Compound	Space group	Method	Result
RhSbTe	P2_13, No. 198	r2SCAN meta-GGA	m*_DOS (electrons) 4.0 mₑ; effective density of states in the conduction band at 300 K 2e+20 cm^-3; energy separation to the next conduction band 0.00 eV; hole effective mass mp* 0.30 mₑ; mdh* 1.6 mₑ; Nv at 300 K 5.1e+19 cm^-3
C6H18MnN4Se3Sn	P-1, No. 2	r2SCAN+rVV10	m*_DOS (electrons) 3.3 mₑ; effective density of states in the conduction band at 300 K 1.5e+20 cm^-3; energy of the next same-spin conduction band above the lowest conduction band 0.12 eV; hole effective mass mp* 14 mₑ; mdh* 12 mₑ; Nv at 300 K 1e+21 cm^-3
RbPaVO5 (rubidium protactinium vanadium oxide)	C2/c, No. 15	r2SCAN meta-GGA	m*_DOS (electrons) 2.2 mₑ; effective density of states in the conduction band at 300 K 8.1e+19 cm^-3; energy of the next same-spin conduction band above the lowest conduction band 0.12 eV; ΔE from CBM to opposite-spin CBM 0.50 eV; hole effective mass mp* 7.1 mₑ; mdh* 6.6 mₑ
Rb3Ba2NpO6 (rubidium barium neptunium oxide)	C2/m, No. 12	r2SCAN meta-GGA	m*_DOS (electrons) 7.0 mₑ; effective density of states in the conduction band at 300 K 4.6e+20 cm^-3; energy of the next same-spin conduction band above the lowest conduction band 0.00 eV; ΔE from CBM to opposite-spin CBM 0.50 eV; hole effective mass mp* 26 mₑ; mdh* 10 mₑ
NASICON-type TlTi2P3O12	-	r2SCAN meta-GGA	m*_DOS (electrons) 17 mₑ; effective density of states in the conduction band at 300 K 1.8e+21 cm^-3; energy separation to the next conduction band 0.00 eV; hole effective mass mp* 2.4 mₑ; mdh* 2.2 mₑ; Nv at 300 K 7.9e+19 cm^-3
Rb2Co2PtS4 (rubidium cobalt platinum sulfide)	Fmmm, No. 69	r2SCAN meta-GGA	m*_DOS (electrons) 1.8 mₑ; effective density of states in the conduction band at 300 K 5.8e+19 cm^-3; energy of the next same-spin conduction band above the lowest conduction band 0.16 eV; hole effective mass mp* 6.2 mₑ; mdh* 6.1 mₑ; Nv at 300 K 3.7e+20 cm^-3
Sc2Te3	C2/m	r2SCAN+rVV10	m*_DOS (electrons) 0.79 mₑ; effective density of states in the conduction band at 300 K 1.8e+19 cm^-3; energy separation to the next conduction band 0.48 eV; hole effective mass mp* 0.31 mₑ; mdh* 0.46 mₑ; Nv at 300 K 7.8e+18 cm^-3
Cs2SBr6	Fm-3m, No. 225	r2SCAN+rVV10	m*_DOS (electrons) 1.0 mₑ; effective density of states in the conduction band at 300 K 2.6e+19 cm^-3; energy separation to the next conduction band 1.07 eV; hole effective mass mp* 1.7 mₑ; mdh* 6.2 mₑ; Nv at 300 K 3.8e+20 cm^-3
CsK3Ag2As2 (cesium potassium silver arsenide)	Pm, No. 6	r2SCAN+rVV10	m*_DOS (electrons) 0.37 mₑ; effective density of states in the conduction band at 300 K 5.6e+18 cm^-3; energy separation to the next conduction band 0.42 eV; hole effective mass mp* 5.1 mₑ; mdh* 11 mₑ; Nv at 300 K 9.8e+20 cm^-3
C4H6ClN3O4	P21/c	r2SCAN+rVV10	m*_DOS (electrons) 6.5 mₑ; effective density of states in the conduction band at 300 K 4.1e+20 cm^-3; energy separation to the next conduction band 0.00 eV; hole effective mass mp* 7.5 mₑ; mdh* 8.8 mₑ; Nv at 300 K 6.5e+20 cm^-3
Rb3CdB5O10	P21/c	r2SCAN meta-GGA	m*_DOS (electrons) 0.59 mₑ; effective density of states in the conduction band at 300 K 1.1e+19 cm^-3; energy separation to the next conduction band 0.13 eV; hole effective mass mp* 6.9 mₑ; mdh* 8.4 mₑ; Nv at 300 K 6.2e+20 cm^-3
TlNa2SbF6	R3, No. 146	r2SCAN meta-GGA	m*_DOS (electrons) 1.7 mₑ; effective density of states in the conduction band at 300 K 5.5e+19 cm^-3; energy separation to the next conduction band 0.66 eV; hole effective mass mp* 9.8 mₑ; mdh* 12 mₑ; Nv at 300 K 1e+21 cm^-3
Rb2CeI4Cl2	C2/m	r2SCAN+rVV10	m*_DOS (electrons) 36 mₑ; effective density of states in the conduction band at 300 K 5.3e+21 cm^-3; energy separation to the next conduction band 0.13 eV; hole effective mass mp* 1.9 mₑ; mdh* 4.6 mₑ; Nv at 300 K 2.5e+20 cm^-3
FeSeO4	Cmcm, No. 63	r2SCAN+U	m*_DOS (electrons) 0.50 mₑ; effective density of states in the conduction band at 300 K 8.8e+18 cm^-3; energy of the next same-spin conduction band above the lowest conduction band 1.26 eV; hole effective mass mp* 11 mₑ; mdh* 20 mₑ; Nv at 300 K 2.2e+21 cm^-3
scheelite-type MoBaO4	I4_1/a, No. 88	r2SCAN meta-GGA	m*_DOS (electrons) 4.6 mₑ; effective density of states in the conduction band at 300 K 2.5e+20 cm^-3; energy separation to the next conduction band 0.00 eV; hole effective mass mp* 4.5 mₑ; mdh* 9.3 mₑ; Nv at 300 K 7.1e+20 cm^-3
BaTl2P4O12	I-4, No. 82	r2SCAN meta-GGA	m*_DOS (electrons) 2.4 mₑ; effective density of states in the conduction band at 300 K 9.5e+19 cm^-3; energy separation to the next conduction band 0.72 eV; hole effective mass mp* 2.0 mₑ; mdh* 1.9 mₑ; Nv at 300 K 6.4e+19 cm^-3
AgCoF5 (silver cobalt fluoride)	C2/m, No. 12	r2SCAN+U	m*_DOS (electrons) 7.7 mₑ; effective density of states in the conduction band at 300 K 5.3e+20 cm^-3; energy of the next same-spin conduction band above the lowest conduction band 0.71 eV; hole effective mass mp* 2.3 mₑ; mdh* 3.6 mₑ; Nv at 300 K 1.7e+20 cm^-3
PaO2F	P3m1, No. 156	r2SCAN meta-GGA	m*_DOS (electrons) 36 mₑ; effective density of states in the conduction band at 300 K 5.5e+21 cm^-3; energy separation to the next conduction band 0.00 eV; hole effective mass mp* 1.4 mₑ; mdh* 2.0 mₑ; Nv at 300 K 7e+19 cm^-3
CeGdCu2O2S2	P4mm	r2SCAN meta-GGA	m*_DOS (electrons) 1.3 mₑ; effective density of states in the conduction band at 300 K 3.6e+19 cm^-3; energy of the next same-spin conduction band above the lowest conduction band 0.52 eV; ΔE from CBM to opposite-spin CBM 0.36 eV; hole effective mass mp* 22 mₑ; mdh* 9.5 mₑ
Y3AsTe3	P6_3/m, No. 176	r2SCAN+rVV10	m*_DOS (electrons) 2.1 mₑ; effective density of states in the conduction band at 300 K 7.4e+19 cm^-3; energy separation to the next conduction band 0.00 eV; hole effective mass mp* 0.20 mₑ; mdh* 0.27 mₑ; Nv at 300 K 3.5e+18 cm^-3
ordered Hg0.5Cd0.5S	P-4m2, No. 115	r2SCAN+rVV10	m*_DOS (electrons) 0.081 mₑ; effective density of states in the conduction band at 300 K 5.8e+17 cm^-3; energy separation to the next conduction band 3.04 eV; hole effective mass mp* 0.78 mₑ; mdh* 1.8 mₑ; Nv at 300 K 5.9e+19 cm^-3
TlBe2BO3F2	R32, No. 155	r2SCAN meta-GGA	m*_DOS (electrons) 0.60 mₑ; effective density of states in the conduction band at 300 K 1.2e+19 cm^-3; energy separation to the next conduction band 3.15 eV; hole effective mass mp* 5.6 mₑ; mdh* 15 mₑ; Nv at 300 K 1.4e+21 cm^-3
CsCaPmCl6 (cesium calcium promethium chloride)	P-31c, No. 163	r2SCAN+rVV10	m*_DOS (electrons) 17 mₑ; effective density of states in the conduction band at 300 K 1.8e+21 cm^-3; energy separation to the next conduction band 0.00 eV; hole effective mass mp* 6.2 mₑ; mdh* 9.5 mₑ; Nv at 300 K 7.4e+20 cm^-3
mcconnellite (CrCuO2)	-	r2SCAN+U	m*_DOS (electrons) 1.6 mₑ; effective density of states in the conduction band at 300 K 5.2e+19 cm^-3; energy of the next same-spin conduction band above the lowest conduction band 0.55 eV; hole effective mass mp* 3.3 mₑ; mdh* 9.5 mₑ; Nv at 300 K 7.4e+20 cm^-3
C39H31NO4S	P1	r2SCAN+rVV10	m*_DOS (electrons) 5.9 mₑ; effective density of states in the conduction band at 300 K 3.6e+20 cm^-3; energy separation to the next conduction band 0.19 eV; mdh* 13 mₑ; Nv at 300 K 1.2e+21 cm^-3; VB1–VB2 splitting 0.70 eV
Tm(SO4)(OH)	P21/c	r2SCAN meta-GGA	m*_DOS (electrons) 0.88 mₑ; effective density of states in the conduction band at 300 K 2.1e+19 cm^-3; energy separation to the next conduction band 0.16 eV; hole effective mass mp* 7.3 mₑ; mdh* 6.1 mₑ; Nv at 300 K 3.8e+20 cm^-3
RbAgNpS3 (rubidium silver neptunium sulfide)	Cmcm, No. 63	r2SCAN+rVV10	m*_DOS (electrons) 7.0 mₑ; effective density of states in the conduction band at 300 K 4.7e+20 cm^-3; energy of the next same-spin conduction band above the lowest conduction band 0.00 eV; ΔE from CBM to opposite-spin CBM 0.81 eV; hole effective mass mp* 2.9 mₑ; mdh* 5.0 mₑ
K3NaHf2O6 (potassium sodium hafnium oxide)	C2/m, No. 12	r2SCAN meta-GGA	m*_DOS (electrons) 2.0 mₑ; effective density of states in the conduction band at 300 K 7.1e+19 cm^-3; energy separation to the next conduction band 0.50 eV; hole effective mass mp* 3.8 mₑ; mdh* 11 mₑ; Nv at 300 K 9.2e+20 cm^-3
CsLiUCl6 (cesium lithium uranium chloride)	P312, No. 149	r2SCAN+U	m*_DOS (electrons) 15 mₑ; effective density of states in the conduction band at 300 K 1.4e+21 cm^-3; energy of the next same-spin conduction band above the lowest conduction band 0.00 eV; ΔE from CBM to opposite-spin CBM 0.93 eV; mdh* 14 mₑ; Nv at 300 K 1.3e+21 cm^-3
K2CdNp3O12 (potassium cadmium neptunium oxide)	C2/m, No. 12	r2SCAN meta-GGA	m*_DOS (electrons) 30 mₑ; effective density of states in the conduction band at 300 K 4.2e+21 cm^-3; energy of the next same-spin conduction band above the lowest conduction band 0.00 eV; mdh* 23 mₑ; Nv at 300 K 2.8e+21 cm^-3; splitting between the top valence band and the next same-spin band 0.51 eV
Rb2LiMnH6 (rubidium lithium manganese hydride)	P-3m1, No. 164	r2SCAN meta-GGA	m*_DOS (electrons) 2.3 mₑ; effective density of states in the conduction band at 300 K 8.5e+19 cm^-3; energy of the next same-spin conduction band above the lowest conduction band 0.13 eV; ΔE from CBM to opposite-spin CBM 0.52 eV; mdh* 25 mₑ; Nv at 300 K 3e+21 cm^-3
ThBa3Se5S2	Imm2, No. 44	r2SCAN+rVV10	m*_DOS (electrons) 1.3 mₑ; effective density of states in the conduction band at 300 K 3.8e+19 cm^-3; energy separation to the next conduction band 0.11 eV; hole effective mass mp* 1.2 mₑ; mdh* 2.1 mₑ; Nv at 300 K 7.7e+19 cm^-3